r2SCAN gives Zr6CP2 (space group C2/m) a 46 component of the elastic stiffness tensor in Voigt notation of -17.2 GPa.

r2SCAN predicts that Al2AgY (space group #166) has a 11 component of the elastic stiffness tensor in Voigt notation of 161 GPa, a 12 component of the elastic stiffness tensor in Voigt notation of 53.4 GPa, a 13 component of the elastic stiffness tensor in Voigt notation of 54.1 GPa, a 33 component of the elastic stiffness tensor in Voigt notation of 177 GPa, a 44 component of the elastic stiffness tensor in Voigt notation of 51.0 GPa and a 14 component of the elastic stiffness tensor in Voigt notation of -6.0 GPa.